Within r2SCAN, Ba₂ZnSi₂O₇(001) (C2/c) (outermost layer half a plane of ZnO, subsurface O) is found to have an occupied surface-state energy relative to the VBM of 0.25 eV, an onset of empty surface states below the bulk CB edge of 0.61 eV and a directionally averaged tensile surface stress of 0.2 N/m.